Simulation summary

r2SCAN gives Be4TcTi in F-43m, #216 a plasma frequency ω_p of 2.91 eV, a square root of the mean-square Fermi velocity of 2.27 ×10⁵ m/s, a λ × ρ_0 of 15.0 ×10⁻¹⁶ Ω m² and a charge-current spin polarization P_j of -1 %. r2SCAN gives Au2ZrHfGe4 in P4mm, #99 a plasma frequency ω_p of 4.54 eV, a square root of the mean-square Fermi velocity of 6.11 ×10⁵ m/s, a λ × ρ_0 of 15.4 ×10⁻¹⁶ Ω m², an ω_p,min of 4.08 eV, a largest principal plasma frequency of 4.76 eV and a ρ × λ (best axis) of 14.5 ×10⁻¹⁶ Ω m². r2SCAN predicts that Cr5SiB2 in I4/mcm, #140 has a plasma frequency ω_p of 1.86 eV, a square root of the mean-square Fermi velocity of 2.04 ×10⁵ m/s, a λ × ρ_0 of 31.1 ×10⁻¹⁶ Ω m², an ω_p,min of 1.32 eV, a largest principal plasma frequency of 2.08 eV and a ρ × λ (best axis) of 25.3 ×10⁻¹⁶ Ω m². r2SCAN+rVV10 predicts that BiLa3Te2 in Cmmm, #65 has a plasma frequency ω_p of 3.79 eV, a square root of the mean-square Fermi velocity of 6.03 ×10⁵ m/s, a λ × ρ_0 of 21.3 ×10⁻¹⁶ Ω m², an ω_p,min of 3.43 eV, a largest principal plasma frequency of 3.97 eV and a ρ × λ (best axis) of 19.7 ×10⁻¹⁶ Ω m². r2SCAN predicts that Zn4PdSc5 in P4/mmm, #123 has a plasma frequency ω_p of 4.20 eV, a square root of the mean-square Fermi velocity of 4.29 ×10⁵ m/s, a λ × ρ_0 of 12.8 ×10⁻¹⁶ Ω m², an ω_p,min of 3.65 eV, a largest principal plasma frequency of 4.45 eV and a ρ × λ (best axis) of 11.5 ×10⁻¹⁶ Ω m². r2SCAN gives Ga5AgRh4 in P4/mmm, #123 a plasma frequency ω_p of 3.89 eV, a square root of the mean-square Fermi velocity of 4.81 ×10⁵ m/s, a λ × ρ_0 of 18.3 ×10⁻¹⁶ Ω m², an ω_p,min of 3.79 eV, a largest principal plasma frequency of 3.94 eV and a ρ × λ (best axis) of 17.6 ×10⁻¹⁶ Ω m². r2SCAN predicts that In11MgSr in C2/m, #12 has a plasma frequency ω_p of 5.34 eV, a square root of the mean-square Fermi velocity of 8.40 ×10⁵ m/s, a λ × ρ_0 of 15.4 ×10⁻¹⁶ Ω m², an ω_p,min of 5.17 eV, a largest principal plasma frequency of 5.56 eV and a ρ × λ (best axis) of 14.5 ×10⁻¹⁶ Ω m². r2SCAN gives NiNdC2 in Amm2, #38 a plasma frequency ω_p of 3.16 eV, a square root of the mean-square Fermi velocity of 3.60 ×10⁵ m/s, a λ × ρ_0 of 19.0 ×10⁻¹⁶ Ω m², an ω_p,min of 2.31 eV, a largest principal plasma frequency of 4.17 eV and a ρ × λ (best axis) of 11.1 ×10⁻¹⁶ Ω m². r2SCAN gives Zr5Hf in P6/mmm, #191 a plasma frequency ω_p of 3.75 eV, a square root of the mean-square Fermi velocity of 4.14 ×10⁵ m/s, a λ × ρ_0 of 15.2 ×10⁻¹⁶ Ω m², an ω_p,min of 3.72 eV, a largest principal plasma frequency of 3.81 eV and a ρ × λ (best axis) of 14.8 ×10⁻¹⁶ Ω m². r2SCAN predicts that ScZrF6 in Fm-3m has a plasma frequency ω_p of 2.08 eV, a square root of the mean-square Fermi velocity of 2.72 ×10⁵ m/s, a λ × ρ_0 of 31.2 ×10⁻¹⁶ Ω m² and a charge-current spin polarization P_j of 100 %. r2SCAN gives Sc3PTe2 in C2/c a plasma frequency ω_p of 3.17 eV, a square root of the mean-square Fermi velocity of 3.77 ×10⁵ m/s, a λ × ρ_0 of 19.9 ×10⁻¹⁶ Ω m², an ω_p,min of 2.28 eV, a largest principal plasma frequency of 3.89 eV and a ρ × λ (best axis) of 14.3 ×10⁻¹⁶ Ω m². r2SCAN gives NiMnSi in P21/m, #11 a plasma frequency ω_p of 2.62 eV, a square root of the mean-square Fermi velocity of 3.52 ×10⁵ m/s, a λ × ρ_0 of 28.5 ×10⁻¹⁶ Ω m², an ω_p,min of 2.56 eV, a largest principal plasma frequency of 2.67 eV and a ρ × λ (best axis) of 25.4 ×10⁻¹⁶ Ω m².